First-principles data

CaLaAgF6 [P3, trigonal]
functional: r²SCAN
formation energy: -3.66 eV atom⁻¹

SbInO3 [R3c, rhombohedral]
functional: mBJ
theoretical E_g: 4.41 eV

Nb2Pd [P4/nmm, tetragonal]
functional: r²SCAN
unit-cell edge length a: 3.304 Å
cell length c: 9.340 Å
theoretical density: 9.517 g cm⁻³
avg. NN distance r_NN: 2.751 Å

PbZnTe2 [R3m, rhombohedral], temperature: 600, bands: hse06, carriers: holes, doping: 19
functional: AMSET without the carriers' screening of phonons (r2SCAN's bands fitted to HSE06's, with spin-orbit coupling)
thermoelectric power from AMSET for 10¹⁹ holes/cm³ at 600 K: 307 uV/K
p-type PF_max (AMSET, 600 K): 5.7 μW/(cm K²)
(S²σ)_max for hole doping along the highest-PF axis (AMSET, T = 600 K): 6.9 μW/(cm K²)
ratio of the maximum p-type power factor along the best axis to the worst-axis power factor at the same carrier concentration (AMSET, 600 K): 1.9
peak p-type ZT at 600 K with an assumed lattice thermal conductivity: 0.24

PuNi4Au [F-43m, cubic]
functional: r²SCAN
Pu local moment: 4.43 μ_B
Ni local moment: -0.45 μ_B

CaFeP2O7 [P-1, triclinic]
functional: r2SCAN+U
ΔE_hull: 16 meV/atom
theoretical density: 3.31 g cm⁻³

TlCuCl2F [I4/mcm]
functional: r²SCAN
ΔE to next VB (same spin): 0.46 eV

KTlPuCl6 [Cc]
functional: r2SCAN+U
NN Pu–Cl separation: 2.60 Å
NN K–Cl separation: 3.19 Å
NN Tl–Cl separation: 3.22 Å

HfZrO (30-2) [P21/c, monoclinic]
functional: r²SCAN
E_surf: 2.03 J m-2

Ta4NbRu [Cmmm, orthorhombic]
functional: r²SCAN
interband ε_2 averaged over 800–2500 nm: 43

polar orthorhombic ZrO2, interstitial Cu (Cu_i), under the most favorable growth conditions for the defect
functional: r2SCAN with HSE06 band edges
remark: further charges may be stable
formation energy in the +3 charge state with the Fermi level at the valence band maximum: -2.50 eV
formation energy in the +2 charge state with the Fermi level at the valence band maximum: -1.69 eV
formation energy in the 0 charge state with the Fermi level at the valence band maximum: 4.99 eV
formation energy in the -1 charge state with the Fermi level at the valence band maximum: 9.14 eV

V5Al2C3 [R-3m, rhombohedral], +4.5% [1-100]/[11-20] shear strain
functional: r2SCAN+D3(BJ)-ATM
theoretical E_g: 0.00 eV

Y3Cu8Al3 [Immm, orthorhombic]
functional: r²SCAN
ρλ along the worst axis: 21.3 ×10⁻¹⁶ Ω m²

NaGa4 [I4/mmm, tetragonal]
functional: r²SCAN
avg. Bader vol. (Na): 9.7 Å³
avg. Bader vol. (Ga): 22.1 Å³

Al2SbO6 [P42/mnm]
functional: r²SCAN
Al RMS displacement per axis at 298 K: 0.063 Å
Sb RMS displacement per axis at 298 K: 0.054 Å
O RMS displacement per axis at 298 K: 0.066 Å

La2AgCu [Fm-3m, cubic]
functional: MACE-MPA-0 (machine-learned potential)
softest optical mode frequency at q = 0 (negative if unstable): 50.01 1/cm